{"formula": "Ba₂SnS₄", "sg": "Ama2, #40", "xc": "r2SCAN+rVV10", "splitting of the top two valence bands [eV]": 0.00}
{"formula": "LiHoO₂", "sg": "P2₁/c, #14", "xc": "r2SCAN meta-GGA", "single-axis rms displacement u_rms (Li, 298 K) [Å]": 0.131, "single-axis rms displacement u_rms (Ho, 298 K) [Å]": 0.065, "single-axis rms displacement u_rms (O, 298 K) [Å]": 0.081}
{"formula": "Sr₂Nb₂O₇", "sg": "Cmcm, #63", "experiment": "Sr2Nb2O7 (Cmc21): refractive index 2.17 (at 589 nm, greatest principal value)", "xc": "r2SCAN shifted to the HSE06 gap", "static index of refraction (electronic only)": 2.08, "optical permittivity ε_opt": 4.32, "refractive index at a wavelength of 589 nm": 2.14, "optical birefringence (λ → ∞)": 0.062, "Δn at 589 nm": 0.068, "Abbe number": 25}
{"formula": "rhombohedral LaFeO3", "sg": "R-3c", "case": "(10-11) surface, ending in half a plane of LaO over O", "xc": "r2SCAN+U", "m_loc of the uppermost Fe sites [Bohr magnetons]": 3.67}
{"formula": "CaZnF₄", "sg": "I4₁/a, #88", "case": "Zn_Ca, at the chemical potential limit most favorable to the defect", "xc": "r2SCAN with HSE06 band edges", "remark": "further charges may be stable", "E_f(q = +1, EF = E_VBM) [eV]": -1.22, "E_f(q = 0, EF = E_VBM) [eV]": 0.67}
{"formula": "amorphous Si94Al6 oxynitride with 87% N", "xc": "r2SCAN meta-GGA", "remark": "a learned potential made the glass", "zero-frequency dielectric constant": 8.159}
{"formula": "Co2Pd2Ni5", "sg": "C2/m", "xc": "HSE06 hybrid DFT", "magnetization M [μB/atom]": 0.99}
{"formula": "Hf₂CrSi₂", "sg": "C2/m, #12", "case": "non-spin-polarized", "xc": "r2SCAN+rVV10", "calculated band-gap energy [eV]": 0.00}
{"formula": "tetragonal YOF", "sg": "P4/nmm, #129", "xc": "Boltzmann equation in r2SCAN", "wave-like tunneling fraction of the lattice thermal conductivity at 300 K from the Boltzmann transport equation with r2SCAN [%]": 9.00, "ratio of κL in the most conductive direction to that in the least conductive at 300 K (Boltzmann transport, r²SCAN)": 1.77, "300 K lattice thermal conductivity (LTC) in the lowest-κ direction from r2SCAN Boltzmann transport calculations [W/(m K)]": 3.84, "mode-averaged phonon linewidth normalized by frequency at 300 K with the r2SCAN meta-GGA [%]": 5.0, "isotropic average of the lattice thermal conductivity at 300 K at the r2SCAN level [W/(m K)]": 5.81}
{"formula": "Ta5VCN2", "sg": "P3m1", "xc": "DFT (PBEsol)", "min. optical phonon freq. at Γ (imag. as negative) [cm-1]": 53.92, "phonon-induced electrical resistivity parallel to the basal plane at 300 K [μΩ-cm]": 27.95, "c-axis resistivity due to electron-phonon scattering at 300 K [μΩ-cm]": 26.79, "electron-phonon coupling constant λ": 0.481, "conduction-electron mean free path at 300 K [nm]": 4.900}
{"formula": "hexagonal AlN(0001)A on top of 6H SiC(0001)B, fit 2", "xc": "r2SCAN+rVV10 with HSE06 band edges", "barrier height for holes going from AlN to SiC [eV]": -2.51, "barrier height for electrons going from SiC to AlN [eV]": 0.215}
{"formula": "Zr3PtSe8", "sg": "P-3m1", "xc": "r2SCAN+D3(BJ)", "enthalpy of formation [eV per atom]": -1.29}
{"formula": "YVO4", "sg": "P4/nbm", "experiment": "YVO4 (zircon, I41/amd): density 4.23 g/cm³ (single crystal)", "xc": "r2SCAN meta-GGA", "energy above the ground-state hull [meV per atom]": 77, "cohesive energy Ec [eV per atom]": 6.58, "mass density [g/cc]": 4.83}
{"formula": "FrCr(SeO₄)₂", "sg": "R-3, #148", "xc": "r2SCAN+U", "effective hole mass parallel to the ab plane [m0]": 12}
{"formula": "PdAu₂Zn₂", "sg": "R-3m, #166", "xc": "r2SCAN meta-GGA", "elastic constant C11 [GPa]": 225, "elastic constant C12 [GPa]": 130, "elastic constant C13 [GPa]": 107, "elastic constant C33 [GPa]": 160, "elastic constant C44 [GPa]": 41.4, "elastic constant C14 [GPa]": -33.5}
{"formula": "BaBi₂O₆", "sg": "P-31m, #162", "xc": "HSE06 hybrid DFT", "mean atomic volume [A^3/atom]": 17.3}
{"formula": "Ba4GeSI2", "sg": "P2/m", "xc": "r2SCAN+rVV10", "calculated band-gap energy [eV]": 0.00}
{"formula": "CaHI", "sg": "P4/nmm", "case": "sheet, 1 layer", "xc": "PET-OMat-S+D3(BJ) (machine-learned potential)", "energy of cleavage [J/m^2]": 0.29}
{"formula": "TlHgPuCl₆", "sg": "P-31c, #163", "xc": "r2SCAN+U", "Pu spin moment magnitude (with SOC) [Bohr magnetons]": 4.56, "net spin moment with SOC [μB per formula unit]": 4.86}
{"formula": "LaY₃Mg", "sg": "C2/m, #12", "xc": "r2SCAN meta-GGA", "5d orbital population per La atom (occupied states)": 2.5, "La 5d-band center vs. EF (occupied states) [eV]": -1.08, "4f orbital population per La atom (occupied states)": 0.1, "La 4f-band center vs. EF (occupied states) [eV]": -0.58, "4d orbital population per Y atom (occupied states)": 2.1, "Y 4d-band center vs. EF (occupied states) [eV]": -0.95}
{"formula": "CaFeIrC2", "sg": "Cm", "xc": "r2SCAN meta-GGA", "Ca 3d PDOS at EF (states/eV/Ca atom)": 0.11, "Fe 3d PDOS at EF (states/eV/Fe atom)": 0.43, "Ir 5d PDOS at EF (states/eV/Ir atom)": 0.20, "C 2p PDOS at EF (states/eV/C atom)": 0.14}
{"formula": "SrTaAsO₆", "sg": "P312, #149", "xc": "r2SCAN meta-GGA", "ratio of bulk to shear moduli (K/G)": 2.19, "longitudinal speed of sound [km/s]": 5.48, "shear sound velocity [km/s]": 2.92, "average sound velocity [km/s]": 3.26, "θ_Debye [K]": 407, "κL,min [W/(m K)]": 1.1}
{"formula": "ordered Al₂As₀.₅Sb₀.₅Bi", "sg": "P2/m, #10", "case": "at a pressure of 1.5 GPa", "xc": "PET-MAD-S 1.6 (machine-learned potential)", "min. optical phonon freq. at Γ (imag. as negative) [cm-1]": 21.92}
{"formula": "Pd₃Cu₂Au₂", "sg": "C2/m, #12", "xc": "r2SCAN meta-GGA", "density of electronic states at εF [per eV per atom]": 0.34}